Computed values

With HSE06, we obtain for B2NP [Pmn21] a bulk modulus of 237 GPa.
Calculations on RuMn3Sr6O14 [Amm2] with r2SCAN+U yield a magnetization M of 0.0 μB per atom.
Calculations on CaAl2SiO6 [P21/c] with r²SCAN yield a me* of 0.46 m₀.
Calculations on Pm-3m BaSnO3(100) on P42/nmc ZrO2(001) with r2SCAN+rVV10 yield a work of interfacial separation of 1.47 J m-2, a minimum interfacial distance of 1.98 Å and an interface dipole barrier of -0.93 eV.